First-principles data

When amorphous SiMgON (31.7 at.% Si, 5.2 at.% Mg, 52.4 at.% O and 10.7 at.% N) is calculated with r2SCAN meta-GGA (remark: a learned potential made the glass), the formation energy E_f is -2.521 eV per atom.
When Sn2Cs3Br5Cl2 (space group I4/mmm) is calculated with HSE06 hybrid DFT, the calculated band gap is 1.30 eV.